Task: estimate the HSE06 hybrid DFT result for Li2BaSnS4 (I-42m, tetragonal).
Answer: calculated least direct gap 3.58 eV, calculated band gap with spin-orbit coupling 3.59 eV and calculated least direct gap with spin-orbit coupling 3.59 eV
Measurements on it find a band gap of 3.07 eV (tetragonal).

Q: What does r2SCAN meta-GGA give for Sr4O2(SO4)S (C222, orthorhombic)?
A: The calculated least direct gap is 2.42 eV.

Task: estimate the HSE06 hybrid DFT result for Cs3PaS8 (I-42m, tetragonal).
Answer: calculated least direct gap 2.82 eV, calculated band gap with spin-orbit coupling 2.61 eV and calculated least direct gap with spin-orbit coupling 2.64 eV

Q: What does HSE06 hybrid DFT give for RbAgLaCl5 (C2/c)?
A: The calculated least direct gap is 4.97 eV, the calculated band gap with spin-orbit coupling is 4.95 eV and the calculated least direct gap with spin-orbit coupling is 4.95 eV.

Q: What does HSE06 hybrid DFT give for CrRhSbO6 (P42nm)?
A: The calculated least direct gap is 1.35 eV.

Task: estimate the HSE06+D3 result for CdGa4As4Se (R3m, rhombohedral).
Answer: calculated least direct gap 1.36 eV, calculated band gap with spin-orbit coupling 1.24 eV, density 5.55 g/cm³ and energy above competing phases 26 meV/atom

Task: estimate the HSE06 hybrid DFT result for Fr2LiTlCl6 (Fm-3m, cubic).
Answer: calculated least direct gap 2.86 eV, calculated band gap with spin-orbit coupling 2.84 eV and calculated least direct gap with spin-orbit coupling 2.84 eV

Task: estimate the HSE06 hybrid DFT result for Na6CoF8 (Fm-3m, cubic).
Answer: calculated least direct gap 5.15 eV